- rock-salt titanium carbide: r²SCAN λ_ep 0.21, percentage of the electron-phonon coupling constant λ from the three lowest branches 39 %, T_c 0.00 K, anisotropic superconducting transition temperature 0.00 K, γ (with electron-phonon mass enhancement) 0.71 mJ/(K² mol of formula units), electronic density of states N(E_F) for both spin directions 0.12 per eV per atom [experiment: superconducting temperature = 1.1 K (half of normal resistance lost), Sommerfeld coefficient = 0.51 mJ/(mol K²) (B1 (NaCl type))]
- tetragonal Cd4MgS5 (I-4): r²SCAN+rVV10 lattice vibrational entropy at 50 K 56 J/(mol K), lattice vibrational entropy at 100 K 131 J/(mol K), lattice vibrational entropy at 200 K 253 J/(mol K), lattice vibrational entropy at 298 K 340 J/(mol K), lattice vibrational entropy at 600 K 507 J/(mol K), lattice vibrational entropy at 1000 K 632 J/(mol K)
- monoclinic MoNb2TaTi (P21/m): r²SCAN formation energy relative to the convex hull 23 meV per atom, atomisation energy per atom 6.28 eV per atom, DOS at the Fermi level 1.04 per eV per atom, unrenormalized Sommerfeld coefficient γ_0 12.30 mJ/(mol K²), density 9.85 g/cm3, SOC-corrected formation energy -0.061 eV per atom
- Zr3Te2 (I4/mmm): r²SCAN+rVV10, harmonic upper edge divided by lower edge of the lowest-frequency gap in the r2SCAN phonon spectrum (set to 1 without a gap) 1, r2SCAN-calculated energy of zero-point motion 26.6 meV per atom, r²SCAN-calculated S_vib at 298 K 183.5 J/(mol K)
- triclinic strontium diselenite (SrSe2O5) (P-1): r²SCAN C_v(50 K) 39.2 J/(mol K), C_v(100 K) 84.0 J/(mol K), C_v(200 K) 131.2 J/(mol K), C_v(298 K) 156.0 J/(mol K), C_v(600 K) 184.8 J/(mol K), C_v(1000 K) 193.6 J/(mol K)
- hexagonal NbHf2B6 (P6/mmm): r²SCAN formation energy relative to the convex hull 5 meV per atom, atomisation energy per atom 7.22 eV per atom, DOS at the Fermi level 0.20 per eV per atom, unrenormalized Sommerfeld coefficient γ_0 4.32 mJ/(mol K²), density 9.84 g/cm3, SOC-corrected formation energy -0.961 eV per atom
- tetragonal Sn4AgTe5 (I4/mmm): r²SCAN+rVV10 formation energy relative to the convex hull 31 meV per atom, atomisation energy per atom 3.18 eV per atom, DOS at the Fermi level 0.42 per eV per atom, unrenormalized Sommerfeld coefficient γ_0 9.9 mJ/(mol K²), density 6.77 g/cm3, SOC-corrected formation energy -0.212 eV per atom
- monoclinic SnPd2Si (P21/m): r²SCAN formation energy relative to the convex hull 33 meV per atom, atomisation energy per atom 4.51 eV per atom, DOS at the Fermi level 0.30 per eV per atom, unrenormalized Sommerfeld coefficient γ_0 2.80 mJ/(mol K²), density 8.60 g/cm3, SOC-corrected formation energy -0.475 eV per atom
- orthorhombic Mn3Ge (Pmmn): r²SCAN formation energy relative to the convex hull 24 meV per atom, DOS at the Fermi level 0.54 per eV per atom, unrenormalized Sommerfeld coefficient γ_0 5.08 mJ/(mol K²), density 7.23 g/cm3 [experiment: Mn3Ge (phase not stated): Sommerfeld coefficient = 22.48 mJ/(mol K²) (single crystal, fit over 2-15 K, low-temperature specific heat)]
- monoclinic SnInAg (Cm): r²SCAN formation energy relative to the convex hull 89 meV per atom, atomisation energy per atom 2.79 eV per atom, DOS at the Fermi level 0.29 per eV per atom, unrenormalized Sommerfeld coefficient γ_0 2.04 mJ/(mol K²), density 7.84 g/cm3, SOC-corrected formation energy 0.049 eV per atom
- monoclinic NdCe5N6 (C2/m): r²SCAN formation energy relative to the convex hull 2 meV per atom, DOS at the Fermi level 0.87 per eV per atom, unrenormalized Sommerfeld coefficient γ_0 24.7 mJ/(mol K²), density 7.81 g/cm3, net magnetisation (Nd-4f moments not included) 3.25 μB per formula unit
- rhombohedral vanadium disulfide (VS2) (R3m), -3.6% [1-100] uniaxial strain: PBEsol+DMFT γ 10.692 mJ/(mol K²)
- rhombohedral GaIn3O6 (R-3): r²SCAN C_v(50 K) 26 J/(mol K), C_v(100 K) 78 J/(mol K), C_v(200 K) 156 J/(mol K), C_v(298 K) 196 J/(mol K), C_v(600 K) 233 J/(mol K), C_v(1000 K) 243 J/(mol K)
- Nb4InB2P (P-6m2): r²SCAN formation energy relative to the convex hull 66 meV per atom, atomisation energy per atom 6.20 eV per atom, DOS at the Fermi level 0.23 per eV per atom, unrenormalized Sommerfeld coefficient γ_0 4.40 mJ/(mol K²), density 7.27 g/cm3
- monoclinic PdNiY3 (C2/m): r²SCAN formation energy relative to the convex hull 73 meV per atom, atomisation energy per atom 4.68 eV per atom, DOS at the Fermi level 0.78 per eV per atom, unrenormalized Sommerfeld coefficient γ_0 9.20 mJ/(mol K²), density 6.04 g/cm3
- pyrite-type silicon diarsenide (SiAs2) (Pa-3): PET-OMAD-S (machine-learned potential) lowest ω_opt(Γ) (< 0 if imaginary) 96.31 cm⁻¹, average linear thermal expansion coefficient at room temperature 10.44 ppm/°C, Grüneisen coefficient at a temperature of 300 K 1.296, isobaric heat capacity at room temperature 69.21 J/(mol K), S(298.15 K) 86.01 J/(mol K)
- LaAgOS (P4bm): r²SCAN C_v(50 K) 32.0 J/(mol K), C_v(100 K) 58.4 J/(mol K), C_v(200 K) 82.0 J/(mol K), C_v(298 K) 90.4 J/(mol K), C_v(600 K) 97.2 J/(mol K), C_v(1000 K) 98.8 J/(mol K)
- monoclinic Sn2Ga2In3 (C2/m): r²SCAN formation energy relative to the convex hull 85 meV per atom, atomisation energy per atom 2.69 eV per atom, DOS at the Fermi level 0.40 per eV per atom, unrenormalized Sommerfeld coefficient γ_0 6.51 mJ/(mol K²), density 6.86 g/cm3, SOC-corrected formation energy 0.086 eV per atom
- LaNi4Ga6 (P-6m2): r²SCAN formation energy relative to the convex hull 51 meV per atom, atomisation energy per atom 4.08 eV per atom, DOS at the Fermi level 0.49 per eV per atom, unrenormalized Sommerfeld coefficient γ_0 12.6 mJ/(mol K²), density 7.97 g/cm3
- AsSbTe glass (atomic ratio As:Sb:Te = 22:38:40): r²SCAN+rVV10 (remark: a learned potential made the glass) S_vib(300 K) 5.74 k_B per atom, vibrational zero-point energy 19.3 meV per atom
- cubic BiPdSc (F-43m), lattice fixed to that of LaPdBi: PBEsol+DMFT γ 0.426 mJ/(mol K²)
- tetragonal Al2CuAgS4 (I-4): r²SCAN, quasi-harmonic to first order, at constant pressure, with the electrons' part, if any C_p(300 K) from r2SCAN 176.0 J/(mol K)
- W2CoPt5 (Amm2): PBEsol+DMFT γ 8.608 mJ/(mol K²)
- BaCaSn3 (Cmce): r²SCAN formation energy relative to the convex hull 12 meV per atom, atomisation energy per atom 3.49 eV per atom, DOS at the Fermi level 0.13 per eV per atom, unrenormalized Sommerfeld coefficient γ_0 1.50 mJ/(mol K²), density 5.34 g/cm3, SOC-corrected formation energy -0.707 eV per atom